YCl (R-3m) by r2SCAN+rVV10, harmonic, at constant volume → lattice specific heat at 298 K in the harmonic approximation (r2SCAN) 47.4 J/(mol K)